Calculated properties

* CuRhSnS₄(0 1 1) surface (Imma), Sn termination above Cu, from the bulk band edges: HSE06 hybrid DFT surface electron affinity χ 3.3 eV
* Tb3Cu3Sb4 (I-43d), (110) surface, ending in half a plane of Sb over TbCu, from the bulk band edges: HSE06 hybrid DFT (remark: 4f levels left out) surface electron affinity χ 4.3 eV
* Ag₃VSe₃S(0001) surface (R3m), 3 Ag termination above S, from the bulk band edges: HSE06 hybrid DFT surface electron affinity χ 5.0 eV
* AgTl2CrCl6 (C2/m), (010) surface, 6.9 Å film: HISS surface electron affinity χ 4.5 eV
* GaAl(BO₃)₂(10-11) surface (R-3), a half-occupied layer of Ga termination above O, from the bulk band edges: r2SCAN meta-GGA surface electron affinity χ 3.3 eV
* Ba₂Mn₂OSe₂F₂(1 0 1) surface (I4/mmm), a half-occupied layer of MnO termination above Ba, from the bulk band edges: HSE06 hybrid DFT surface electron affinity χ 0.9 eV
* InGa₂Cl₇(1 0 0) surface (Pna2₁), Cl termination above Cl, Cl and InGa, from the bulk band edges: HSE06 hybrid DFT surface electron affinity χ 2.7 eV
* Ga₃BNAs₃(0 1 0) surface (Cm), 5.5 Å thick layer: r2SCAN meta-GGA surface electron affinity χ 4.8 eV
* RhSi₃P₃(1 0 0) surface (P2₁), Si₂P termination above P, from the bulk band edges: r2SCAN meta-GGA surface electron affinity χ 4.2 eV
* γ-lithium iodate(0 1 0) surface, O termination above O, from the bulk band edges: HSE06 hybrid DFT surface electron affinity χ 3.1 eV
* foordite (tin niobate), (1 0 0) surface, a half-occupied layer of Sn termination above O, from the bulk band edges: r2SCAN meta-GGA surface electron affinity χ 3.3 eV
* MgZr₂O₅(0 0 1) surface (Cmcm), O termination above ZrO, from the bulk band edges: HSE06 hybrid DFT surface electron affinity χ 1.4 eV
* β-calcium orthosilicate(0 0 1) surface (P2₁/c), CaO termination above O, from the bulk band edges: r2SCAN meta-GGA surface electron affinity χ -0.6 eV
* Na2Cu(SO4)2·2H2O (P21/c), (100) surface, ending in half a plane of CuO2 over H, from the bulk band edges: HSE06 hybrid DFT surface electron affinity χ 3.8 eV
* Ba₂SnS₃F₂(1 1 1) surface (Pnma), 2 S termination above a half-occupied layer of Sn, a half-occupied layer of S and Sn, from the bulk band edges: r2SCAN meta-GGA surface electron affinity χ 3.6 eV
* In3Al2P5 (C2), (100) surface, 13.5 Å film: r2SCAN meta-GGA surface electron affinity χ 4.1 eV